First-principles data

TiGaF₆ [P1̄, no. 2] by r²SCAN+U → isochoric heat capacity (50 K) 25.6 J/(mol K), isochoric heat capacity (100 K) 74.4 J/(mol K), isochoric heat capacity (200 K) 136.0 J/(mol K), isochoric heat capacity (298 K) 164.0 J/(mol K), isochoric heat capacity (600 K) 188.8 J/(mol K), isochoric heat capacity (1000 K) 196.0 J/(mol K)
Ca4Pd7Au6 [Im-3m] by r2SCAN meta-GGA → energy above hull 40 meV/atom, cohesive energy 3.98 eV/atom, states at Fermi level 0.26 per eV per atom, unenhanced Sommerfeld coefficient 10.4 mJ/(mol K²), density 10.72 g/cm³, formation energy with spin-orbit coupling -0.595 eV/atom
B₂AsSb [P4̄m2, no. 115] by GGA-PBEsol → lowest optical phonon at the zone centre (negative if imaginary) 152.2 cm⁻¹, mean linear thermal expansion coefficient at 300 K 4.412 10⁻⁶/K, thermal expansion coefficient across the c axis at 300 K 4.515 10⁻⁶/K, thermal expansion coefficient along the c axis at 300 K 4.207 10⁻⁶/K, mean Grüneisen parameter at 300 K 0.834, heat capacity at constant pressure at 300 K 72.40 J/(mol K)
ordered Sn₀.₂₅Ge₀.₇₅ [P4̄m2, no. 115] by r2SCAN meta-GGA → heat capacity at constant pressure at 300 K 23.6 J/(mol K), specific heat at 300 K 0.280 J/(g K)
Co₁₀Mn₄CrGe₅ [R3̄m, no. 166] by r2SCAN meta-GGA → energy above hull 0.0 meV/atom, cohesive energy 4.39 eV/atom, states at Fermi level 0.30 per eV per atom, unenhanced Sommerfeld coefficient 14.2 mJ/(mol K²), density 8.85 g/cm³
germanium-tellurium-selenium glass (33 at.% Ge, 35 at.% Te and 32 at.% Se) by r²SCAN+rVV10 (remark: a learned potential made the glass) → vibrational entropy at 300 K 5.23 k_B per atom, zero-point energy 24.1 meV/atom
RhIr2Pt [P4mm] by r2SCAN meta-GGA → energy above hull 16 meV/atom, cohesive energy 6.35 eV/atom, states at Fermi level 0.98 per eV per atom, unenhanced Sommerfeld coefficient 9.28 mJ/(mol K²), density 19.73 g/cm³, formation energy with spin-orbit coupling -0.012 eV/atom
In₂NiGeO₆ [R3, no. 146] by r²SCAN+U → vibrational entropy (50 K) 9 J/(mol K), vibrational entropy (100 K) 40 J/(mol K), vibrational entropy (200 K) 115 J/(mol K), vibrational entropy (298 K) 183 J/(mol K), vibrational entropy (600 K) 333 J/(mol K), vibrational entropy (1000 K) 454 J/(mol K)
RuMgO₄ [Pnc2, no. 30] by r2SCAN meta-GGA → vibrational entropy (50 K) 3.6 J/(mol K), vibrational entropy (100 K) 17.4 J/(mol K), vibrational entropy (200 K) 58.8 J/(mol K), vibrational entropy (298 K) 98.4 J/(mol K), vibrational entropy (600 K) 187.2 J/(mol K), vibrational entropy (1000 K) 259.8 J/(mol K)
Pt₂Rh₃Co₃ [Pmmm, no. 47] by r2SCAN meta-GGA → energy above hull 29 meV/atom, cohesive energy 5.28 eV/atom, states at Fermi level 0.90 per eV per atom, unenhanced Sommerfeld coefficient 16.88 mJ/(mol K²), density 13.59 g/cm³, formation energy with spin-orbit coupling -0.049 eV/atom
Zn₃Cu [P6₃/mmc, no. 194] by r2SCAN meta-GGA → energy above hull 0.0 meV/atom, cohesive energy 2.17 eV/atom, states at Fermi level 0.20 per eV per atom, unenhanced Sommerfeld coefficient 1.88 mJ/(mol K²), density 8.22 g/cm³
CoSn₂ IMC by r2SCAN meta-GGA → volume change on forming from the elements -17.8 %, heat of formation 7.44 kJ/mol, energy above competing phases 9.9 kJ/mol
PtTe5 [P2/m] by r²SCAN+rVV10, harmonic, at constant volume → harmonic heat capacity at 298 K by r2SCAN 146.4 J/(mol K)
YCuC [C2/m] by r2SCAN meta-GGA → energy above hull 72 meV/atom, cohesive energy 5.50 eV/atom, states at Fermi level 0.40 per eV per atom, unenhanced Sommerfeld coefficient 2.82 mJ/(mol K²), density 5.95 g/cm³
SnSr₂O₄ [P4₂/ncm, no. 138] by r2SCAN meta-GGA → vibrational entropy (50 K) 13.3 J/(mol K), vibrational entropy (100 K) 49.0 J/(mol K), vibrational entropy (200 K) 118.3 J/(mol K), vibrational entropy (298 K) 172.2 J/(mol K), vibrational entropy (600 K) 282.1 J/(mol K), vibrational entropy (1000 K) 368.2 J/(mol K)
VS [P-6m2] by GGA-PBEsol → mean linear thermal expansion coefficient at 300 K 8.101 10⁻⁶/K, mean Grüneisen parameter at 300 K 1.624, heat capacity at constant pressure at 300 K 43.04 J/(mol K), entropy at 298.15 K 38.62 J/(mol K); vs experiment: VS (B8, P63/mmc): standard entropy 60.7 J/(mol K) (298 K)
Ga₁₀PtLa₃ [Pmmm, no. 47] by r2SCAN meta-GGA → energy above hull 0.0 meV/atom, cohesive energy 4.02 eV/atom, states at Fermi level 0.30 per eV per atom, unenhanced Sommerfeld coefficient 9.8 mJ/(mol K²), density 7.39 g/cm³, formation energy with spin-orbit coupling -0.741 eV/atom
Ga₂PtCa [Cmcm, no. 63] by r2SCAN meta-GGA → energy above hull 0.0 meV/atom, cohesive energy 4.21 eV/atom, states at Fermi level 0.42 per eV per atom, unenhanced Sommerfeld coefficient 3.96 mJ/(mol K²), density 8.17 g/cm³, formation energy with spin-orbit coupling -0.844 eV/atom
V2Mo2SeTe7 [P3m1] by PBEsol+DMFT → electronic heat capacity coefficient γ 39.55 mJ/(mol K²)
TeO2F2 [P21/c] by r²SCAN+rVV10, quasi-harmonic to first order, at constant pressure, with the electrons' part, if any → heat capacity at constant pressure at 300 K by r2SCAN 93.0 J/(mol K)
B3 ZnO by r²SCAN, harmonic, at constant volume → harmonic heat capacity at 298 K by r2SCAN 39.8 J/(mol K); vs experiment: ZnO (hexagonal, P63mc): heat capacity 40.2 J/(mol K) (single crystal)
Au₅Ag₄Pd₂ [C2/m, no. 12] by r2SCAN meta-GGA → energy above hull 65 meV/atom, cohesive energy 3.39 eV/atom, states at Fermi level 0.29 per eV per atom, unenhanced Sommerfeld coefficient 7.6 mJ/(mol K²), density 14.17 g/cm³, formation energy with spin-orbit coupling -0.047 eV/atom
RhAg₂F₆ [P4₂/mnm, no. 136] by r2SCAN meta-GGA → energy above hull 0.0 meV/atom, cohesive energy 3.37 eV/atom, states at Fermi level 0.66 per eV per atom, unenhanced Sommerfeld coefficient 14.04 mJ/(mol K²), density 5.38 g/cm³
Ti5NbRu4 [P4/mmm] by r2SCAN meta-GGA → energy above hull 16 meV/atom, cohesive energy 6.17 eV/atom, states at Fermi level 0.49 per eV per atom, unenhanced Sommerfeld coefficient 11.7 mJ/(mol K²), density 8.14 g/cm³